Computed values

With r2SCAN, we obtain for CaGeO5Pd (C2/c, no. 15) a distance to the next valence band of 1.15 eV. Calculations on Co2Pd (P-3m1) with r2SCAN yield a magnetisation of 1.27 T and a spin polarisation at Fermi level of -66 %. With r2SCAN+rVV10, we obtain for an Al(100) contact to 1L-MoTe2 a unrelaxed work of separation of 0.423 J/m², a spacing of 3.256 Å, a work function of the contact of 4.400 eV and a change of vacuum level on adding the sheet of -0.036 eV. Calculations on Ba2Au3Zn4Al intermetallic (P-4m2, no. 115) with r2SCAN yield a mean Bader charge (Ba) of 1.30 e, a mean Bader charge (Au) of -1.04 e, a mean Bader charge (Zn) of 0.01 e and a mean Bader charge (Al) of 0.49 e. With HSE06, we obtain for LiTiPdAl intermetallic (F-43m, no. 216) a calculated smallest direct gap of 1.617 eV. Calculations on Li2Sb (P-62c) with HSE06 + SOC yield a undoped Seebeck coefficient (300 K) of 8 μV/K, a undoped Seebeck coefficient (600 K) of 9 μV/K and a undoped Seebeck coefficient (900 K) of 10 μV/K. Calculations on Rh7Pt5 intermetallic (C2/m, no. 12) with r2SCAN yield a plasma frequency of 7.07 eV, a rms Fermi velocity of 4.18 ×10⁵ m/s, a resistivity times mean free path of 4.51 ×10⁻¹⁶ Ω m², a lowest plasma frequency of 6.87 eV, a highest plasma frequency of 7.31 eV and a resistivity times mean free path along best axis of 4.24 ×10⁻¹⁶ Ω m². With Boltzmann equation in the hybrid HSE06, we obtain for strontium copper tellurate (I4/m, no. 87) (remark: without scattering by spins) a ratio of the best direction's lattice thermal conductivity to the worst's at 300 K by the Boltzmann equation in HSE06 of 1.31, a lattice thermal conductivity in its worst direction at 300 K by the Boltzmann equation in HSE06 of 1.73 W/(m K), a mean lattice thermal conductivity at 300 K by the Boltzmann equation in HSE06 of 2.09 W/(m K) and a mean lattice thermal conductivity in HSE06 at 300 K in grains of 20 nm of 1.52 W/(m K). Calculations on Br4Cl2MoTl2 (C2/m, no. 12) with r2SCAN+U+rVV10 yield an electron density of states mass of 2.1 m_e, an effective density of conduction states at 300 K of 7.9e+19 per cm³, a distance to the next conduction band of its spin of 1.30 eV, a hole mass of 1.4 m_e, a hole density of states mass of 1.4 m_e and an effective density of valence states at 300 K of 4.4e+19 per cm³. Calculations on AsC2GeSc4 (P-6m2, no. 187) with r2SCAN yield a shear modulus of 73.4 GPa, a Young's modulus of 181 GPa, a Poisson ratio of 0.23, a density of 4.42 g/cm³, a hydrostatic bulk modulus of 113 GPa and a universal anisotropy index of 0.10. Calculations on niobium rhodium carbide (Nb3RhC) (Cmcm, no. 63) with r2SCAN yield a mean Bader basin volume (Nb) of 14.1 Å³, a mean Bader basin volume (Rh) of 20.9 Å³ and a mean Bader basin volume (C) of 11.3 Å³. Calculations on hafnium niobium carbide (HfNbC) (Pmn2_1, no. 31) with r2SCAN yield a unscreened plasma energy of free electrons of 3.61 eV, a least unscreened plasma energy over polarisations of 2.62 eV, a lowest plasmon of 19.08 eV, a sunlight absorbed by an opaque piece of 49 %, a daylight through a 10 nm film of 29 % and a width of hyperbolic range of 0.00 eV. Calculations on CaGeMg3N4 (I4_1/a, no. 88) with r2SCAN yield a bulk over shear modulus of 1.83, a longitudinal sound speed of 7.54 km/s, a transverse sound speed of 4.24 km/s, a mean sound speed of 4.72 km/s, a Debye temperature of 602 K and a minimum lattice thermal conductivity of 1.6 W/(m K). With vdW-DF2, we obtain for KScC2O6 (R-3) a formation energy of -2.36 eV/atom. With r2SCAN, we obtain for BaCu5GaP2 (P4/mmm) a unscreened plasma energy of free electrons of 4.52 eV, a least unscreened plasma energy over polarisations of 3.47 eV, a lowest plasmon of 13.03 eV, a sunlight absorbed by an opaque piece of 51 %, a daylight through a 10 nm film of 40 % and a width of hyperbolic range of 0.00 eV. Calculations on YZr2Co9 intermetallic (R-3m, no. 166) with r2SCAN yield a states at the Fermi level per eV per atom of its element (Y 4d) of 0.48, a states at the Fermi level per eV per atom of its element (Zr 4d) of 0.67 and a states at the Fermi level per eV per atom of its element (Co 3d) of 1.08. Calculations on SiGe (Ge content 93.75%)/SiGe (Ge content 56.25%), strained to Si0.25Ge0.75 (001) with HSE06 + SOC yield an electron barrier from the first layer into the second of -0.239 eV, a hole barrier from the first layer into the second of 0.315 eV, a calculated first layer's gap of 0.778 eV and a calculated second layer's gap of 0.855 eV. Calculations on AgF5Se (Cc, no. 9) with r2SCAN yield an electrons per atom (filled shells, Ag 4d) of 9.9, a band centre from the valence band top (filled shells, Ag 4d) of -0.62 eV, an electrons per atom (filled shells, Se 4p) of 1.7, a band centre from the valence band top (filled shells, Se 4p) of -6.67 eV, an electrons per atom (filled shells, F 2p) of 5.4 and a band centre from the valence band top (filled shells, F 2p) of -4.16 eV. Experimentally, WS2 (R3m) has a smallest direct gap of 2.06 eV (3R, 77 K, A exciton transition energy, exciton binding not added). With r2SCAN+rVV10, we obtain for 3R-WS2 (R3m) a calculated smallest direct gap of 1.975 eV. Calculations on sodium calcium scandium fluoride (NaCaScF6) (P4_2nm, no. 102) with r2SCAN shifted to the HSE06 gap yield an onset of direct absorption at 1 per μm of 9.46 eV, a calculated onset above band gap of 0.21 eV, an onset of direct absorption at 10 per μm of 9.64 eV, a direct absorption at 589 nm of 0.00 per μm and an efficiency of an ideal solar cell 0.5 μm thick by direct absorption of 0.0 %. Calculations on yttrium gallium sulfide (Y3GaS2) (Immm, no. 71) with r2SCAN yield a mean Bader charge (Y) of 1.72 e, a mean Bader charge (Ga) of -1.95 e and a mean Bader charge (S) of -1.61 e. With r2SCAN, we obtain for Y3Pd4Al7 intermetallic (C2/m, no. 12) a resistivity times mean free path along worst axis of 38.3 ×10⁻¹⁶ Ω m². With r2SCAN, we obtain for calcium yttrium gold silicide (CaYAuSi3) (Fmmm, no. 69) a states at the Fermi level of 0.37 per eV per atom. With r2SCAN, we obtain for FK5O16Pr4Si4 (I-4, no. 82) (at 600 kelvin) a frequency below which heat is carried in 100 nm grains (50%) of 54 cm-1 and a frequency below which heat is carried in 100 nm grains (90%) of 174 cm-1. Calculations on Nd2MgSiO6 (R-3) with r2SCAN (remark: 4f moments left out) yield a net magnetic moment of 0.00 μB/atom. Calculations on Pd replacing Al (PdAl) in amorphous Al40O60 with HSE06 (remark: this method missed its lab check; a learned potential made the glass) yield a standard deviation over sites of the vertical level above valence band (charge +1 to 0) of 0.46 eV, a standard deviation over sites of the vertical level above valence band (charge 0 to +1) of 0.25 eV, a standard deviation over sites of the vertical level above valence band (charge 0 to -1) of 0.48 eV, a standard deviation over sites of the vertical level above valence band (charge -1 to 0) of 0.54 eV, a standard deviation over sites of the vertical level above valence band (charge -2 to -1) of 0.69 eV and a standard deviation over sites of the vertical level above valence band (charge -3 to -2) of 0.43 eV. With r2SCAN, we obtain for interstitial Fe (Fe_{i}) diffusion in ordered crystalline IGZO (charge state +2, unpaired electrons: 4) (remark: this method missed its lab check) a migration barrier (along [0 1 0]) of 0.64 eV. Calculations on the (001) facet of Cu2MgSSiTe3 (Cm, no. 8) (terminated by a half layer of Cu, with 2 Te beneath, from the bulk band edges) with r2SCAN+rVV10 yield a surface electron affinity of 3.54 eV. With r2SCAN, we obtain for ZnAlPSe (R3m) (at 300 K) a lattice thermal conductivity of 25 W/(m K), an isotopically pure lattice thermal conductivity of 26 W/(m K), a lattice thermal conductivity in 100 nm grains of 11 W/(m K), a lattice thermal diffusivity of 14 mm²/s, an isochoric heat capacity of 1.71 MJ/(m³ K) and a heat capacity weighted anharmonic linewidth percent of frequency of 0.76. With r2SCAN+U, we obtain for the (010) facet of iron(III) tantalate (P2/c, no. 13) (terminated by 2 O, with Fe beneath) a tensile surface stress averaged over directions of 2.2 N/m. Calculations on yttrium hafnium nitride (YHf6N9) (R-3, no. 148) with PBEsol yield a shear modulus of 93 GPa and a Young's modulus of 236 GPa. With r2SCAN, we obtain for calcium thallium nitride (Ca7Tl3N2) (Cmmm, no. 65) a formation energy of -0.76 eV/atom.